Simulation summary

| Formula | Space group | Case | Functional | Remark | Result |
|---|---|---|---|---|---|
| Ca2PtAl3 | P63/mmc | - | DFT (r2SCAN) | - | V/N 19.7 Å³ per atom |
| TlBiGeS$_3$ | P2$_1$/m | - | r2SCAN+rVV10 | - | electron density-of-states effective mass 0.67 m_e; effective conduction band density of states (300 K) 1.4e+19 per cm³; spacing of the two lowest CBs 0.00 eV; hole mass 0.60 m_e; hole DOS mass m$_{dh}$ 1.2 m_e; N$_V$ (300 K) 3.5e+19 per cm³ |
| Ba2RuTlO6 | Fm-3m | - | rSCAN | not the ground state; doubtful: the gap is so narrow that the bands may be inverted | hole conductivity effective mass (directional harmonic mean) 2.232 m_e |
| LaPdZn$_2$Si | Imm2 | - | DFT (r2SCAN) | - | width of the energy range where the principal components of Re ε differ in sign 0.00 eV; absorptive part ε$_2$ of the interband dielectric function averaged from 800 to 2500 nm 30 |
| LaBiO$_3$ | Pnma | p-type conduction | HSE06 + spin-orbit coupling | - | Seebeck coefficient S at T = 300 K and doping concentration 1e+18 cm⁻³ 524 uV/K; Seebeck coefficient S at T = 300 K and doping concentration 1e+19 cm⁻³ 327 uV/K; Seebeck coefficient S at T = 300 K and doping concentration 1e+20 cm⁻³ 147 uV/K; Seebeck coefficient S at T = 300 K and doping concentration 1e+21 cm⁻³ 39 uV/K |
| Na$_2$GaAlTe$_4$ | I$\bar{4}$ | - | r2SCAN+rVV10 | - | ΔE(VB1–VB2) 0.48 eV |
| Ag$_2$AuIrCl$_8$ | P$\bar{1}$ | - | r2SCAN+rVV10 | - | net magnetic moment μ 0.00 Bohr magnetons per atom |
| La4Ga2O9 | P21/c | (20-1) surface, ending in GaO2 over La4O5 | DFT (r2SCAN) | - | E − E$_{VBM}$ of occupied surface states 0.46 eV; unoccupied surface-state position below the conduction band edge 0.36 eV; azimuthally averaged tensile surface stress 0.3 N/m |
| interstitial O at the Ge/Si(111) interface | - | 1.95 x 10^14 cm^-2 | hybrid DFT (HSE06) | - | ΔE$_{seg}$ (bulk Si → interface) -0.01 eV; ΔE$_{seg}$ (bulk Ge → interface) -1.38 eV; solute energy difference (germanium interior minus silicon interior) 1.37 eV; change in band offsets (germanium relative to silicon) -0.04 eV |
| BaSr$_{11}$ | P4/mmm | - | DFT (r2SCAN) | - | V/N 58.2 Å³ per atom |
| η-Ti$_4$Cu$_2$O | - | - | DFT (r2SCAN) | - | ε$_2$^inter(3 eV) 17; ε$_2$^inter(5 eV) 8.2 |
| BiAlS | C2/m | - | r2SCAN+rVV10 | - | shear modulus G 9.4 GPa; modulus of elasticity 24.7 GPa; Poisson's ratio (μ) 0.32; crystal density 5.28 g cm⁻³; bulk modulus (K) 20.2 GPa; universal elastic anisotropy index 14 |